Computed values

- Sr2CaAl2Sb4 (C2/m): r2SCAN+rVV10 absorption cross section per unit volume of a small sphere in water from 400 to 700 nm 6.9 μm²/μm³, absorption cross section per unit volume of a small sphere in water from 700 to 1350 nm 1.3 μm²/μm³
- silver(II) fluorosulfate (AgS2O6F2) (P21/c), (100)-oriented surface, top layer O, then SO and, on the other side, top layer O, then SOF: r2SCAN averaged surface energy E_surf 0.12 J m⁻², occupied surface-state level above the bulk VBM 0.17 eV, average tensile surface stress (τ_11 + τ_22)/2 0.1 N/m
- Pd4Al (P213), (001)-oriented surface, 6.6 Å film: HISS calculated band-gap energy 0.00 eV
- HgIn4Te3 (P2/c): r2SCAN+rVV10 modulus of elasticity in shear 12.5 GPa, Young's modulus 33.9 GPa, Poisson ratio 0.36, mass per unit volume 7.40 g/cm³, bulk modulus (K) 39.7 GPa, universal anisotropy factor A_U 2.8
- ZnIn2Te3Se (P1): r2SCAN+rVV10 energy above the ground-state hull 9 meV atom⁻¹, cohesive energy (E_coh) 2.99 eV/atom, mass per unit volume 5.65 g/cm³, SOC-corrected formation energy -0.525 eV/atom
- K2InMoF6 (Pmmn): r2SCAN+U+rVV10 saturation magnetization 0.18 T
- CaI2 on MoTeSe: r2SCAN+rVV10 interlayer binding energy per unit area 11.2 meV/Å^2, interlayer distance d 3.69 Å, interfacial dipole step ΔV -0.0985 eV
- Si3C2 (Cm), +1.6% biaxial strain in the (001) plane: HSE06 calculated band-gap energy 0.00 eV